First-principles data

rock-salt GaN, +1% [001] uniaxial strain | r²SCAN | calculated E_g (direct) 3.211 eV [experiment: unstrained GaN (P63mc): band gap = 3.4 eV (bulk)]
Lu2CoNi3 in R-3m, rhombohedral | PBEsol | magnetic moment 0.08 μB per atom
Cs4GeSi3 in P-43n, cubic | r²SCAN | ΔH_f -0.20 eV atom⁻¹
Sc3NSe in Cmcm, orthorhombic | r²SCAN | ρ × λ (worst axis) 21.2 ×10⁻¹⁶ Ω m²
BaCa3Ge8 in R32, rhombohedral, fixed BaCa3Si8 cell | PET-MAD-S 1.6 (machine-learned potential) (remark: without LO-TO splitting) | highest optical phonon frequency at Γ 293 cm⁻¹
NiPt2 in Cmcm, orthorhombic | r²SCAN | density of states at the Fermi energy 0.97 per eV per atom
LaRuSn in C2/m, monoclinic | r²SCAN (remark: metallic, and in good metals electrons carry most of the heat) | B/G 2.07 | longitudinal wave speed c_L 3.89 km s⁻¹ | sound velocity v_T (shear mode) 2.11 km s⁻¹ | Debye sound velocity v_D 2.35 km s⁻¹ | θ_D 242 K | minimal lattice thermal conductivity (k_min) 0.54 W/(m K)
crystalline Ta3Ir on an a-HfSiO4 substrate, interfacial oxygen 7 nm⁻² | r²SCAN (remark: a learned potential made the glass) | vacuum work function of the electrode cleaved from the insulator 4.844 eV | work per unit area to separate the interface without relaxation 1.558 J/m2
SrMg2Sn2 in P21/m | r²SCAN | avg. Bader vol. (Sr) 22.6 Å^3 | avg. Bader vol. (Mg) 8.2 Å^3 | avg. Bader vol. (Sn) 50.5 Å^3
La2ZnSe4 in Fd-3m, at 300 K | r2SCAN+rVV10 | cubic anharmonicity of the forces at classical thermal amplitudes as a percentage of the harmonic term 23 | percentage contribution of four-phonon processes to the scattering of heat-carrying phonons 18 | percent of lattice heat conduction due to interband phonon tunneling 12
NaSCN in Pnma, orthorhombic | the study of doping limits (r2SCAN+rVV10, against HSE06's band edges) | n-type Fermi-level pinning position below the conduction band edge 2.11 eV | p-type pinning energy relative to the VBM 0.84 eV
(110)-oriented AgCuIn2Se4 surface in I-4, tetragonal, outermost layer Se, subsurface AgIn, from the bulk band edges | r2SCAN+rVV10 | surface ionisation energy 5.28 eV
α-V2O5 in Pmmn, orthorhombic, (001) biaxial strain, ε = -0.5% | r²SCAN | static ε_r 15.6 [experiment: unstrained V2O5 (Pmmn): static permittivity = 13.84]
SrNiO3 in P-3c1, trigonal | r2SCAN+U | calculated E_g 1.96 eV
LiCa2BiSe4 in P2/m, monoclinic | r2SCAN+rVV10 shifted to the HSE06 gap | refractive index at 44° from [001] at a wavelength of 589 nm 2.97 | refractive index along the b axis at 589 nm 3.09 | index of refraction at 25° to the a-axis for a wavelength of 589 nm 3.14
TaVFe2Sb2 in Pm, monoclinic | r2SCAN shifted to the HSE06 gap | index of refraction at 32° to the a-axis for a wavelength of 589 nm 5.70 | refractive index along the b axis at 589 nm 5.79 | refractive index at 52° from [001] at a wavelength of 589 nm 5.90